{"compound": "WSiC2", "space_group": "P63mc", "method": "PET-OMat-S (machine-learned potential)", "cell volume V [Å³]": 93.75, "number of formula units Z": 2}
{"compound": "BeBi", "space_group": "Pmma", "method": "optB86b-vdW", "volume of the unit cell (8 atoms) [Å³]": 175.3}
{"compound": "CsPbIBr₂", "space_group": "Cmc2₁, #36", "method": "r2SCAN meta-GGA", "cell volume V [Å³]": 836.9, "number of atoms in the cell": 20}
{"compound": "Ca3Sc4O9", "space_group": "R3", "method": "r2SCAN meta-GGA", "cell volume (hexagonal axes, 48 atoms) [Å³]": 620.2, "volume per atom [Å³]": 12.92}